At the HSE06 level, Ba3Eu3Ca2Mg4 (I4/mmm) (remark: not the ground state) shows a D(E) averaged from about 0.4 eV below to about 0.4 eV above EF of 0.875 states/eV per atom, a spin polarization around the Fermi energy of -2.03 % and a maximum spin magnetic moment on a single atom of 7.117 μ_B. According to SOGGA, Al-site Pb in cubic Pt3Al (1 out of 8) has a D(E) averaged from about 0.4 eV below to about 0.4 eV above EF of 0.551 states/eV per atom. According to PBEsol, LuSc3Ru6Ni2 (R3m) has a D(E) averaged from about 0.4 eV below to about 0.4 eV above EF of 0.848 states/eV per atom. According to HSE06, Ti10PbSi (C2/m) has a D(E) averaged from about 0.4 eV below to about 0.4 eV above EF of 0.700 states/eV per atom and a largest normal-mode wavenumber at the simulation cell's Brillouin-zone center of 305.0 1/cm. At the HSE06 level, a neutral As-site vacancy (site 2 of 2) in Ca3YHf2As6 (C2/m) (36-atom supercell) shows a D(E) averaged from about 0.4 eV below to about 0.4 eV above EF of 0.074 states/eV per atom. According to AM05, magnetite (ferroferric oxide) (at 20 GPa) has a D(E) averaged from about 0.4 eV below to about 0.4 eV above EF of 0.974 states/eV per atom and a spin polarization around the Fermi energy of -78.07 %. According to r2SCAN, Y-site Sc in Ba2YMoO6 (Fm-3m) (1 out of 4) has a D(E) averaged from about 0.4 eV below to about 0.4 eV above EF of 0.383 states/eV per atom. According to HSE06, a neutral Bi-site vacancy in Zr6GaBi2 (P-62m) (27-atom supercell) has a D(E) averaged from about 0.4 eV below to about 0.4 eV above EF of 0.468 states/eV per atom. According to PBEsol, the neutral Zr self-interstitial in Zr3GaC2 (P63/mmc) (36-atom supercell) has a D(E) averaged from about 0.4 eV below to about 0.4 eV above EF of 0.269 states/eV per atom. At the PBEsol level, Mn-site W in L10 manganese aluminum (1 out of 16) shows a D(E) averaged from about 0.4 eV below to about 0.4 eV above EF of 0.607 states/eV per atom, a spin polarization around the Fermi energy of -31.73 %, a M_tot per cell of 34.65 μ_B and a maximum spin magnetic moment on a single atom of 2.425 μ_B. According to optB88-vdW, Sr3Rh7Cu2 (R-3m) has a D(E) averaged from about 0.4 eV below to about 0.4 eV above EF of 1.189 states/eV per atom. According to PBEsol, a neutral Pd-site vacancy (next to 4 Pd and 8 Pt) in IrPt4Pd3 (C2/m) (32-atom supercell) has a D(E) averaged from about 0.4 eV below to about 0.4 eV above EF of 1.421 states/eV per atom. At the HSE06 level, LaPbO (P4/nmm) (remark: doubtful) shows a D(E) averaged from about 0.4 eV below to about 0.4 eV above EF of 0.240 states/eV per atom. At the r2SCAN level, a neutral O interstitial defect in RuRh7 (Fm-3m) (32-atom supercell) shows a D(E) averaged from about 0.4 eV below to about 0.4 eV above EF of 1.221 states/eV per atom. At the vdW-DF-cx level, InGaY4Sb6 (Cm) shows a D(E) averaged from about 0.4 eV below to about 0.4 eV above EF of 0.226 states/eV per atom. At the HSE06 level, N-site C (site 4 of 7) in Hf4Zr2TiN7 (R3m) (doped with 14.3% carbon) shows a D(E) averaged from about 0.4 eV below to about 0.4 eV above EF of 0.252 states/eV per atom. At the HSE06 level, a neutral Ni-site vacancy (site 5 of 6) in Pt5Ni6 (P1) (33-atom supercell) shows a D(E) averaged from about 0.4 eV below to about 0.4 eV above EF of 0.325 states/eV per atom, a spin polarization around the Fermi energy of -31.00 %, a M_tot per cell of 23.32 μ_B and a maximum spin magnetic moment on a single atom of 1.327 μ_B. According to r²SCAN+rVV10, ZrNi4Ag (F-43m) has a D(E) averaged from about 0.4 eV below to about 0.4 eV above EF of 0.684 states/eV per atom. According to MS-PBEl, La4BiSbO4 (Cmmm) has a D(E) averaged from about 0.4 eV below to about 0.4 eV above EF of 0.165 states/eV per atom. According to WC, Co-site vanadium (6-fold site) in Hf4Co7Ge6 (Im-3m) (doped with 14.3% vanadium) (remark: doubtful: the average over energy may be far from the value at the Fermi level itself, and can even change the other way) has a D(E) averaged from about 0.4 eV below to about 0.4 eV above EF of 0.754 states/eV per atom. According to HSE06, In substituting for Mo in TiMoSi3C5 (P3m1) (1 in 4) (remark: doubtful: the average over energy may be far from the value at the Fermi level itself, and can even change the other way) has a D(E) averaged from about 0.4 eV below to about 0.4 eV above EF of 0.134 states/eV per atom. According to r2SCAN, W substituting for Zr in Zr3O (R-3c) (4.17% W) has a D(E) averaged from about 0.4 eV below to about 0.4 eV above EF of 0.576 states/eV per atom. According to PBEsol, CaTiIrAl (P4/nmm) (remark: doubtful) has a D(E) averaged from about 0.4 eV below to about 0.4 eV above EF of 0.466 states/eV per atom. At the optB86b-vdW level, Zr4SnSe5Te5 (P3m1) shows a D(E) averaged from about 0.4 eV below to about 0.4 eV above EF of 0.283 states/eV per atom.